Calculated properties

1. PbSr₃Te₄ (P4/mmm), neutral interstitial Sr, 32-atom cell: evGW0@r²SCAN calculated largest gap near E_F 1.333 eV, calculated HOMO-LUMO gap 1.333 eV
2. Sb₃ScSe₆ (P1): CAM-B3LYP calculated largest gap near E_F 2.420 eV, calculated HOMO-LUMO gap 2.420 eV
3. wurtzite-stannite Cu₂Se₄SiZn, Sb incorporated on the Si sublattice, 1 in 4: DD-r²SCANH (remark: doubtful: a hybrid seldom loses a moment, so this one has probably kept a false state from its start) calculated largest gap near E_F 1.063 eV, calculated HOMO-LUMO gap 0.000 eV, net spin magnetisation per cell 0.000 μB, largest local spin magnetic moment μ_spin 0.000 μB [observed: undoped Cu2Se4SiZn (wurtz-stannite, Pmn21): band gap 2.2 eV (indirect, E parallel to c, extrapolated to 0 K)]
4. K2SrBe2F8 (R-3m), Li substituting for Be, 1 in 8: DFT (PBEsol) calculated largest gap near E_F 7.243 eV, calculated HOMO-LUMO gap 0.000 eV
5. Y2Zr2O7 (C2/m): WC calculated largest gap near E_F 4.450 eV, calculated HOMO-LUMO gap 4.450 eV
6. GeH₂K₃NO₃ (P-1), Sb incorporated on the Ge sublattice, 1 in 4: DFT (PBEsol) calculated largest gap near E_F 1.556 eV, calculated HOMO-LUMO gap 0.433 eV
7. Bi₂O₁₂S₃ (C2/c): BEEF-vdW calculated largest gap near E_F 4.587 eV, calculated HOMO-LUMO gap 4.587 eV
8. GeHfO₄ (I4₁/a), Mn incorporated on the Ge sublattice, 1 in 4: DFT (PBEsol) calculated largest gap near E_F 1.198 eV, calculated HOMO-LUMO gap 1.198 eV
9. AlO₄W (C2/m), vanadium incorporated on the Al sublattice, 1 in 8: DFT (r2SCAN) calculated largest gap near E_F 0.713 eV, calculated HOMO-LUMO gap 0.713 eV
10. alpha-Ga₂O₃ (R-3c), vanadium incorporated on the Ga sublattice, 1 in 16: DFT (r2SCAN) calculated largest gap near E_F 2.382 eV, calculated HOMO-LUMO gap 1.107 eV [observed: undoped Ga2O3 (α, corundum, R-3c): band gap 5.1 eV]
11. LaO₃Y (P-6m2), As incorporated on the O sublattice, 1 in 18: HISS calculated largest gap near E_F 1.982 eV, calculated HOMO-LUMO gap 1.982 eV, net spin magnetisation per cell 1 μB, largest local spin magnetic moment μ_spin 0.525 μB
12. AgC₄N₃ (Ima2): HSE06+D3 calculated largest gap near E_F 4.874 eV, calculated HOMO-LUMO gap 4.874 eV